DFT results

* AlInSb2 (space group R3m, no. 160): DFT-PBEsol cell volume V (hexagonal axes) 382.5 Å³, number of formula units Z 3, volume per atom 31.88 Å³
* Ni9Pt (space group I4/mmm, no. 139): DFT-r2SCAN cell volume V 231.4 Å³, number of formula units Z 2
* CCo2RuSc (space group P4/mmm, no. 123): DFT-r2SCAN cell volume V 59.47 Å³, number of formula units Z 1
* AgHgITe (space group Pmma, no. 51): r2SCAN+rVV10 cell volume V (Z = 4) 538.9 Å³